Crystal  Symmetry  Theory  Total spin moment [μB/formula unit]
CsPdBi  P21/m  rev-vdW-DF2  0.00
Ca4Ti3GeO12  P21/c  r2SCAN meta-GGA  0.00
Mn2CrS6  C2/m  mBEEF  8.18
copper manganese selenide (Cu4MnSe4)  I-42m  BLYP  3.01